Calculated properties

According to r²SCAN+U, Mn4(PO4)3 (P-1) has an electron density of states mass of 8.8 m_e, an effective density of conduction states at 300 K of 6.5e+20 per cm³, a distance to the next conduction band of its spin of 0.15 eV, a hole mass of 19 m_e, a hole density of states mass of 10 m_e and an effective density of valence states at 300 K of 8e+20 per cm³.